Computed values

When Au6Zn2In (space group C2/m) is calculated with r2SCAN meta-GGA, the ε_2^inter(3 eV) is 5.4 and the ε_2^inter(5 eV) is 4.1.